Within r2SCAN, Al3 Ni1 Zr1 [P21/m] is found to have a 4d-projected electron count per Zr site in the occupied bands of 3.2, a normalized first moment of the occupied Zr 4d projected density of states about EF of -1.91 eV, a 3d-projected electron count per Ni site in the occupied bands of 8.9, a normalized first moment of the occupied Ni 3d projected density of states about EF of -2.56 eV, a 3p-projected electron count per Al site in the occupied bands of 2.3 and a normalized first moment of the occupied Al 3p projected density of states about EF of -3.63 eV.

Gd1 Li1 Mn1 O3 [Cmcm] was studied in r2SCAN+U (remark: has imaginary modes; may be too low, without LO-TO splitting), where its highest phonon frequency ω_max equals 643 cm^-1.

orthorhombic nickel monogermanide (T = 600 K) was studied in r2SCAN (remark: metallic, and in good metals electrons carry most of the heat; by r2SCAN, their part is 67 W/(m K) at 300 K; the lattice part leaves out scattering by electrons, so may be too high), where its lattice component of thermal conductivity (κl) equals 3.5 W/(m·K), its lattice thermal conductivity κ_pure of isotopically pure material equals 3.5 W/(m·K), its κ_lat (grain size 100 nm) equals 2.9 W/(m·K), its lattice component of thermal diffusivity equals 1.1 mm²/s, its isochoric heat capacity per unit volume equals 3.06 MJ/(m³ K) and its anharmonic phonon linewidth as a percentage of phonon frequency (weighted by heat capacity) equals 3.0.

Within r2SCAN+U, Bi1 Fe1 O6 Sb1 [P-3] is found to have an iron electric field gradient (Vzz) of 3.50 ×10²¹ V/m², a ηQ(Fe) of 0.00, an antimony electric field gradient (Vzz) of 5.23 ×10²¹ V/m², a ηQ(Sb) of 0.00, a Sb quadrupolar coupling constant CQ (absolute value) of 68.7 MHz and a highest-frequency Sb NQR line of 20.6 MHz.

BiMg2ZrO6 [R3] was studied in r2SCAN, where its energy above hull (E_hull) equals 82 meV atom⁻¹, its cohesive energy per atom equals 5.41 eV per atom, its theoretical density equals 6.15 g/cm³ and its DFT+SOC formation energy equals -2.512 eV per atom.

WFe3Si2 [P4/mmm] (at 6 GPa) was studied in r2SCAN, where its computed electronic band gap equals 0.00 eV.

Within HSE06 + SOC, conduction electrons in Al2 F2 O8 P2 Sr1 [P212121] is found to have a S at carrier concentration 1e+18 cm⁻³ and T = 600 K of -528 uV/K, a S at carrier concentration 1e+19 cm⁻³ and T = 600 K of -332 uV/K, a S at carrier concentration 1e+20 cm⁻³ and T = 600 K of -150 uV/K and a S at carrier concentration 1e+21 cm⁻³ and T = 600 K of -37 uV/K.

Within r2SCAN, Mg2HfO4 [C2/m] is found to have a centroid of the Mg-projected phonon DOS of 357 cm^-1, a centroid of the Hf-projected phonon DOS of 154 cm^-1 and a centroid of the O-projected phonon DOS of 452 cm^-1.

Within r2SCAN+U, Cl6 Cr1 Na3 [P-31c] is found to have a highest phonon frequency ω_max of 351 cm^-1, a DOS-weighted average phonon frequency ωav of 169 cm^-1, an equivalent Debye temperature for the first phonon frequency moment of 325 K, a largest phonon band gap of 40 cm^-1, a ZPE of 31.5 meV atom⁻¹ and a cV(298 K) of 0.700 J g⁻¹ K⁻¹.

Within r2SCAN+U+rVV10, Ca1 Cl6 Mn1 Tl1 [P-3] is found to have an E(VB) − E(VB−1) in the spin channel of the valence-band maximum of 0.11 eV.

Na2AmS3 [C2/m] was studied in r2SCAN, where its on-site magnetic moment m_Am equals 5.49 Bohr magnetons.

Hf1 Rh1 Ti2 [P4/mmm] was studied in r2SCAN, where its Bader volume averaged over Hf sites equals 21.7 Å3, its Bader volume averaged over Ti sites equals 12.2 Å3 and its Bader volume averaged over Rh sites equals 21.7 Å3.

Within HSE06, a V(Y) center in O6 Sc1 Y3 [Cmc21] (at (0.2, 0.39, 0.05) on the 8b Wyckoff position) is found to have an E(2+/+) - E_VBM of 0.53 eV, an E_CBM - E(2+/+) of 4.86 eV, an E(+/0) - E_VBM of 1.11 eV, an E_CBM - E(+/0) of 4.28 eV, an E(0/-) - E_VBM of 1.17 eV and an E_CBM - E(0/-) of 4.22 eV.

Fe3GaGe2 [P6/mmm] was studied in r2SCAN, where its bulk modulus B equals 128 GPa.

Within PBEsol, La3 N3 O4 Si2 [I-4m2] (remark: without LO-TO splitting) is found to have a highest phonon wavenumber at q = 0 (without LO–TO splitting) of 954 cm^-1.

Within r2SCAN + SOC, Ge1 K2 O15 Si6 [Cc] is found to have a valence-band spin splitting of 1 meV and an energy separation of the spin-split conduction bands of 0.00 meV.